First-principles data

Q: What does PET-OMat-S (machine-learned potential) give for trigonal PdNi2(10-11) surface (P-3m1, No. 164) (d_slab = 8.8 Å)?
A: The surface formation energy is 1.78 J m-2.

Q: What does r²SCAN give for monoclinic Ba4Ga2O7(010) surface (P21/c, No. 14)?
A: The surface formation energy is 0.83 J m-2.

Task: estimate the r2SCAN+rVV10 result for the (11-20) surface of Sb2AsTe (R-3m).
Answer: surface formation energy 0.29 J m-2

Task: estimate the r2SCAN+rVV10 result for orthorhombic Rb2GeCl4(001) surface (Pnma, No. 62) (alternative termination).
Answer: surface formation energy 0.22 J m-2

Q: What does r²SCAN give for orthorhombic Zr3As(041) surface (Cmcm, No. 63)?
A: The surface formation energy is 1.89 J m-2.

Task: estimate the r²SCAN result for cubic FeRh2S4(111) surface (Fd-3m, No. 227) (terminated by a half layer of Rh over S).
Answer: surface formation energy 1.18 J m-2

Task: estimate the r2SCAN+rVV10 result for monoclinic Na2YBiTe4(10-1) surface (P2/m, No. 10).
Answer: surface formation energy 0.41 J m-2

Task: estimate the r²SCAN result for the (103) surface of TaMnAl (Imma).
Answer: surface formation energy 2.46 J m-2

Q: What does r2SCAN+rVV10 give for triclinic TiSn15H64(-111) surface (P1, No. 1)?
A: The surface formation energy is 0.07 J m-2.

Task: estimate the MACE-MPA-0 (machine-learned potential) result for tetragonal Co4PdAl5(110) surface (P4/mmm, No. 123) (d_slab = 7.9 Å).
Answer: surface formation energy 1.83 J m-2

Q: What does r2SCAN+SOC give for orthorhombic PtAg2Cu3(110) surface (Pmmm, No. 47) (d_slab = 4.4 Å) (remark: doubtful: it includes the strain energy of another functional's geometry)?
A: The surface formation energy is 1.23 J m-2.

Q: What does r2SCAN+rVV10 give for tetragonal CaBiS2F(112) surface (P4/nmm, No. 129) (terminated by CaS over Bi)?
A: The surface formation energy is 0.57 J m-2.

Task: estimate the GGA-PBEsol result for monoclinic LaCu2In2(310) surface (C2/m, No. 12).
Answer: surface formation energy 0.92 J m-2

Q: What does r2SCAN+rVV10 give for the (010) surface of K2PdP2 (Cmcm)?
A: The surface formation energy is 0.48 J m-2.

Q: What does r²SCAN give for hexagonal MnSb(10-10) surface (terminated by Sb over 2 Mn)?
A: The surface formation energy is 0.77 J m-2.

Task: estimate the r²SCAN result for rhombohedral Ag6BiF12(11-20) surface (R-3, No. 148).
Answer: surface formation energy 0.28 J m-2

Q: What does r²SCAN give for rhombohedral Al2SiSe(02-21) surface (R32, No. 155)?
A: The surface formation energy is 0.43 J m-2.

Q: What does r²SCAN give for hexagonal Zr2InN(20-21) surface (P63/mmc, No. 194)?
A: The surface formation energy is 1.57 J m-2.

Task: estimate the r²SCAN result for the (11-20) surface of Mg2CdAs2 (P63mc).
Answer: surface formation energy 0.52 J m-2